Q: What does r²SCAN with HSE06 band edges give for Bi on Al's site in Bi2Al4O9 (Pbam) (site 4e at 0 0 0.26) (remark: further charges may be stable)?
A: The double acceptor level (−/2−) above E_v is 3.87 eV.

Q: What does r²SCAN+rVV10 give for the (111) surface of monoclinic P4O6Se (P21/c)?
A: The E_surf is 0.2 J m⁻².

Q: What does r²SCAN give for rhombohedral BaPtF (R-3m)?
A: The ΔH_f is -2.5 eV atom⁻¹.

Task: estimate the GGA-PBEsol result for tetragonal CsRbCd2P2 (P4mm).
Answer: lowest ω_opt(Γ) (< 0 if imaginary) 61.83 1/cm, mean phonon thermal conductivity κ_ph at a temperature of 300 K 2.136 W/m-K, lattice thermal conductivity perpendicular to the c axis at room temperature 2.787 W/m-K, lattice thermal conductivity parallel to c (300 K) 0.836 W/m-K and lattice thermal conductivity (κ_xx + κ_yy + κ_zz)/3 at room temperature with one isotope per element 2.159 W/m-K